Calculated properties

crystal; space group; system; theory; remark; result
rhombohedral MoBO3; R-3c; temperature: 300; r2SCAN+U; without scattering by spins; "lattice thermal conductivity in its best direction at 300 K by the Boltzmann equation in r2SCAN+U 39.19 W/(m K); mean lattice thermal conductivity with one isotope of each element at 300 K by the Boltzmann equation in r2SCAN+U 40.67 W/(m K); lattice thermal conductivity along a at 300 K by the Boltzmann equation in r2SCAN+U 39.19 W/(m K); lattice thermal conductivity along b at 300 K by the Boltzmann equation in r2SCAN+U 39.19 W/(m K); lattice thermal conductivity along c at 300 K by the Boltzmann equation in r2SCAN+U 34.44 W/(m K)"
trigonal KCuRh2O4; P-3m1; temperature: 300; r2SCAN+U; -; "lattice thermal conductivity in its best direction at 300 K by the Boltzmann equation in r2SCAN+U 49.26 W/(m K); mean lattice thermal conductivity with one isotope of each element at 300 K by the Boltzmann equation in r2SCAN+U 39.10 W/(m K); share of the heat-carrying phonons' scattering that is by four-phonon collisions at 300 K by the Boltzmann equation in r2SCAN+U 13.1 %; free path beyond which half of the heat is carried at 300 K by the Boltzmann equation in r2SCAN+U 52.1 nm; lattice thermal conductivity along a at 300 K by the Boltzmann equation in r2SCAN+U 49.26 W/(m K); lattice thermal conductivity along b at 300 K by the Boltzmann equation in r2SCAN+U 49.26 W/(m K)"